compound & symmetry & system & theory & remark & result \\
\hline
Hf3Si2 & P4/mbm, no. 127 & - & r²SCAN & - & vibrational entropy S_vib at T = 50 K 13.0 J/(mol K); vibrational entropy S_vib at T = 100 K 47.0 J/(mol K); vibrational entropy S_vib at T = 200 K 106.5 J/(mol K); vibrational entropy S_vib at T = 298 K 149.5 J/(mol K); vibrational entropy S_vib at T = 600 K 232.5 J/(mol K); vibrational entropy S_vib at T = 1000 K 295.0 J/(mol K) \\
ScGaHfO5 & P2/m, no. 10 & - & PET-MAD, harmonic, at constant volume, on a structure that the potential relaxed and DFT didn't & - & MLIP harmonic CV(298 K) 150.4 J/(mol K) \\
Au5Ge2Sb2 & C2/m, no. 12 & - & r²SCAN & - & distance to the convex hull 129 meV atom⁻¹; cohesive energy (E_coh) 3.23 eV per atom; DOS at the Fermi level 0.42 per eV per atom; γ_band 8.82 mJ/(mol K²); density 11.21 g cm⁻³; ΔEf with SOC 0.095 eV per atom \\
In3SnBi4 & C2/m & - & r2SCAN+rVV10 & - & distance to the convex hull 119 meV atom⁻¹; cohesive energy (E_coh) 2.61 eV per atom; DOS at the Fermi level 0.47 per eV per atom; γ_band 8.80 mJ/(mol K²); density 8.96 g cm⁻³; ΔEf with SOC 0.088 eV per atom \\
SrLa3Ru & Cmmm, no. 65 & - & r²SCAN & - & distance to the convex hull 55 meV atom⁻¹; cohesive energy (E_coh) 4.14 eV per atom; DOS at the Fermi level 1.02 per eV per atom; γ_band 11.95 mJ/(mol K²); density 5.29 g cm⁻³ \\
SrFeSbO5 & C2/c, no. 15 & - & r2SCAN+U & - & isochoric heat capacity CV at T = 50 K 24.8 J/(mol K); isochoric heat capacity CV at T = 100 K 64.8 J/(mol K); isochoric heat capacity CV at T = 200 K 122.4 J/(mol K); isochoric heat capacity CV at T = 298 K 152.8 J/(mol K); isochoric heat capacity CV at T = 600 K 184.8 J/(mol K); isochoric heat capacity CV at T = 1000 K 193.6 J/(mol K) \\
HfPd4Au3 & P4/mmm, no. 123 & - & r²SCAN & - & distance to the convex hull 0.0 meV atom⁻¹; cohesive energy (E_coh) 4.64 eV per atom; DOS at the Fermi level 0.21 per eV per atom; γ_band 4.08 mJ/(mol K²); density 15.19 g cm⁻³; ΔEf with SOC -0.519 eV per atom \\
Ca2NiCoSi4O12 & C2, no. 5 & - & r2SCAN+U & - & isochoric heat capacity CV at T = 50 K 32 J/(mol K); isochoric heat capacity CV at T = 100 K 120 J/(mol K); isochoric heat capacity CV at T = 200 K 256 J/(mol K); isochoric heat capacity CV at T = 298 K 336 J/(mol K); isochoric heat capacity CV at T = 600 K 438 J/(mol K); isochoric heat capacity CV at T = 1000 K 474 J/(mol K) \\
A15 Mo3Si & Pm-3n & - & PBEsol+DMFT & - & γ 5.184 mJ/(mol K²) \\
SrTi3Ag5 & Cmcm, no. 63 & - & PET-MAD, harmonic, at constant volume, on a structure that the potential relaxed and DFT didn't & - & MLIP harmonic CV(298 K) 215.1 J/(mol K) \\
Ba3Sr5Cu5Co3O24 & P1, no. 1 & - & r2SCAN+U & - & distance to the convex hull 147 meV atom⁻¹; DOS at the Fermi level 0.44 per eV per atom; γ_band 41.6 mJ/(mol K²); density 6.16 g cm⁻³ \\
perovskite strontium metagermanate (SrGeO3) & - & - & r²SCAN & - & isochoric heat capacity CV at T = 50 K 12.0 J/(mol K); isochoric heat capacity CV at T = 100 K 41.5 J/(mol K); isochoric heat capacity CV at T = 200 K 80.5 J/(mol K); isochoric heat capacity CV at T = 298 K 99.0 J/(mol K); isochoric heat capacity CV at T = 600 K 117.0 J/(mol K); isochoric heat capacity CV at T = 1000 K 121.5 J/(mol K) \\
SrTiN2 & P4/nmm, no. 129 & - & r²SCAN & - & isochoric heat capacity CV at T = 50 K 12.8 J/(mol K); isochoric heat capacity CV at T = 100 K 34.0 J/(mol K); isochoric heat capacity CV at T = 200 K 62.0 J/(mol K); isochoric heat capacity CV at T = 298 K 76.8 J/(mol K); isochoric heat capacity CV at T = 600 K 92.4 J/(mol K); isochoric heat capacity CV at T = 1000 K 97.2 J/(mol K) \\
Sc3Ir2Ga4 & C2/m, no. 12 & - & r²SCAN & - & distance to the convex hull 33 meV atom⁻¹; cohesive energy (E_coh) 5.05 eV per atom; DOS at the Fermi level 0.43 per eV per atom; γ_band 9.18 mJ/(mol K²); density 8.65 g cm⁻³; ΔEf with SOC -0.863 eV per atom \\
SrCrRuP2 & I-4m2 & - & r²SCAN & - & distance to the convex hull 0.0 meV atom⁻¹; cohesive energy (E_coh) 4.58 eV per atom; DOS at the Fermi level 0.32 per eV per atom; γ_band 3.75 mJ/(mol K²); density 5.43 g cm⁻³ \\
Sr6InRu2O12 & C2/m, no. 12 & - & r²SCAN & - & distance to the convex hull 0.0 meV atom⁻¹; cohesive energy (E_coh) 5.27 eV per atom; DOS at the Fermi level 0.22 per eV per atom; γ_band 10.7 mJ/(mol K²); density 5.70 g cm⁻³ \\
Mg2Pd6H & Fm-3m, no. 225 & - & r²SCAN & - & distance to the convex hull 5 meV atom⁻¹; cohesive energy (E_coh) 3.83 eV per atom; DOS at the Fermi level 0.71 per eV per atom; γ_band 15.12 mJ/(mol K²); density 9.20 g cm⁻³ \\
Hf4NbC4 & I4/m, no. 87 & -3% (001) biaxial strain & PBEsol+DMFT & - & γ 11.853 mJ/(mol K²) \\
Ba2GaSi & Amm2, no. 38 & - & r²SCAN & - & distance to the convex hull 21 meV atom⁻¹; cohesive energy (E_coh) 3.39 eV per atom; DOS at the Fermi level 0.49 per eV per atom; γ_band 4.60 mJ/(mol K²); density 4.59 g cm⁻³ \\
ZrTiCuIn & P4mm, no. 99 & - & PBEsol+DMFT & - & γ 8.668 mJ/(mol K²) \\
Mn3Co3Ga2 & Pmmm, no. 47 & - & r2SCAN, harmonic, at constant volume & - & molar heat capacity at constant volume at 298 K (harmonic, r²SCAN) 184.8 J/(mol K) \\
Zr3InS & C2/m, no. 12 & - & r²SCAN & - & distance to the convex hull 54 meV atom⁻¹; cohesive energy (E_coh) 5.40 eV per atom; DOS at the Fermi level 0.48 per eV per atom; γ_band 5.65 mJ/(mol K²); density 6.61 g cm⁻³ \\
Am5V2O12 & C2/m, no. 12 & - & r2SCAN+U & - & distance to the convex hull 13 meV atom⁻¹; DOS at the Fermi level 0.46 per eV per atom; γ_band 20.5 mJ/(mol K²); density 9.65 g cm⁻³; ΔEf with SOC -3.147 eV per atom \\
Ir3Co & I4/mmm, no. 139 & uniaxial strain ∥ [001]: +1% & PBEsol+DMFT & - & γ 15.440 mJ/(mol K²) \\
Ho3Cu3Sb4 & I-43d, no. 220 & - & r²SCAN & - & isochoric heat capacity CV at T = 50 K 104 J/(mol K); isochoric heat capacity CV at T = 100 K 189 J/(mol K); isochoric heat capacity CV at T = 200 K 232 J/(mol K); isochoric heat capacity CV at T = 298 K 241 J/(mol K); isochoric heat capacity CV at T = 600 K 247 J/(mol K); isochoric heat capacity CV at T = 1000 K 249 J/(mol K) \\
Ti3Ni11H2 & Cmmm, no. 65 & - & r2SCAN, harmonic, at constant volume & - & molar heat capacity at constant volume at 298 K (harmonic, r²SCAN) 339 J/(mol K) \\
Mg4SnSb & P4/mmm, no. 123 & - & r²SCAN & - & distance to the convex hull 101 meV atom⁻¹; cohesive energy (E_coh) 2.35 eV per atom; DOS at the Fermi level 0.40 per eV per atom; γ_band 5.58 mJ/(mol K²); density 3.57 g cm⁻³; ΔEf with SOC -0.244 eV per atom \\
Ni2TeSe3 & R-3m & sheet, 1 layer & PBEsol+DMFT & - & γ 7.470 mJ/(mol K²) \\
ZnMnTi(PO4)3 & Cc, no. 9 & - & r2SCAN+U & - & isochoric heat capacity CV at T = 50 K 47 J/(mol K); isochoric heat capacity CV at T = 100 K 119 J/(mol K); isochoric heat capacity CV at T = 200 K 227 J/(mol K); isochoric heat capacity CV at T = 298 K 295 J/(mol K); isochoric heat capacity CV at T = 600 K 389 J/(mol K); isochoric heat capacity CV at T = 1000 K 425 J/(mol K) \\
TiNbAu & P21/m & - & r²SCAN & - & distance to the convex hull 73 meV atom⁻¹; cohesive energy (E_coh) 5.10 eV per atom; DOS at the Fermi level 0.80 per eV per atom; γ_band 5.67 mJ/(mol K²); density 10.83 g cm⁻³; ΔEf with SOC -0.277 eV per atom \\
Mg4CdSSe4 & Imm2 & - & r²SCAN & - & lowest Γ-point phonon frequency excluding acoustic modes (imaginary reported as negative) 47.13 1/cm; mean coefficient of linear thermal expansion at T = 300 K 4.850 ×10⁻⁶ K⁻¹; thermodynamic Grüneisen parameter γth at 300 K 0.521; Cp(300 K) 229.8 J/(mol K); entropy S at T = 298.15 K 330.9 J/(mol K) \\
amorphous B39N27H23Si11 at 2.801 g/cm³ & - & - & r2SCAN+rVV10 & a learned potential made the glass; the glass is under strong stress & S_vib at T = 300 K 0.726 k_B per atom; zero-point energy per atom 168 meV atom⁻¹ \\